[r2SCAN0] SrTa2O6 (space group P4/mmm): computed band gap = 4.7 eV; vs lab value: SrTa2O6 (phase not stated): band gap 4.4 eV (powder)
[HSE06] FNa₁₅O₂₄Zr₈ (space group Cm): computed band gap = 4.9 eV